First-principles data

At the rev-vdW-DF2 level, Se (Cmcm, #63) shows a unit cell volume (8 atoms) of 232.4 Å³.

According to PET-MAD-S 1.6 (machine-learned potential), Cu2BeSiS4 (Amm2, #38) has a cell volume of 266.5 Å³ and a number of atoms in the cell of 16.

At the PET-OMat-S (machine-learned potential) level, Zn2Hg2MgTe5 (C222_1, #20) shows a unit-cell volume of 1335 Å³ and a number of atoms in the cell of 40.

At the r2SCAN+rVV10 level, PbLiBr3 (Cmcm, #63) shows a unit cell volume (Z = 4) of 519.4 Å³ and a volume per atom of 25.97 Å³.

According to MACE-MPA-0+D3(BJ) (machine-learned potential), In3ScLa4O12 (P-1, #2) has a unit cell volume (Z = 1) of 278.3 Å³.

According to DFT-r2SCAN, CuLaTeS (P2_1/c, #14) has a volume of the conventional unit cell of 380.0 Å³ and a number of formula units Z of 4.

At the DFT (LDA) level, ScYN2 (I4_1/amd, #141) shows a conventional cell volume (Z = 4) of 200.1 Å³ and a volume per atom of 12.51 Å³.

According to DFT-HSE06, Na4Sr2SiAs4 (Cmc21) has a volume of the unit cell (Z = 4) of 1178 Å³.

According to DFT-r2SCAN, Ni3Te2 (P2_1/m, #11) has a unit cell volume of 173.3 Å³, a number of atoms in the cell of 10 and a volume per atom of 17.33 Å³.

According to DFT-r2SCAN, PdMg2B2 (P6_3/mmc, #194) has a volume of the conventional unit cell of 123.0 Å³, a number of formula units Z of 2 and a volume per atom of 12.30 Å³.

According to PET-OMAD-S (machine-learned potential), Cu2SeTe (P-6m2, #187) has a unit cell volume of 72.58 Å³, a number of formula units Z of 1 and a volume per atom of 18.14 Å³.

At the PET-MAD-S 1.6+D3(BJ) (machine-learned potential) level, ScOI (C2/m, #12) shows a cell volume V (Z = 8) of 530.7 Å³.

According to PET-OMAD-S+D3(BJ) (machine-learned potential), Ba6SSe3Te2 (C2/m, #12) has a volume of the conventional unit cell of 848.9 Å³, a number of formula units Z of 2 and a volume per atom of 35.37 Å³.

According to DFT-r2SCAN, orthorhombic FeBiO3 has a volume of the conventional unit cell of 239.0 Å³ and a number of formula units Z of 4.

According to DFT-PBEsol, Zn3Pd5 (Cmmm, #65) has a unit cell volume (16 atoms) of 224.3 Å³.

According to DFT-r2SCAN, NbLi3O4 (Pmn2_1, #31) has a cell volume (16 atoms) of 178.4 Å³ and a volume per atom of 11.15 Å³.